Simulation summary

compound; symmetry; theory; volume [Å³/atom]
RbNiPuBr6; P-31c; r2SCAN+U; 36.9